At the PET-MAD-S 1.6 (machine-learned potential) level, rock-salt NaBr [Fm-3m, cubic] shows a unit-cell volume of 210.6 Å³, a number of formula units Z of 4 and a volume per atom of 26.33 Å³.
At the HSEsol level, chalcopyrite MgSiP2 shows a unit-cell volume of 327.8 Å³ and a number of formula units Z of 4.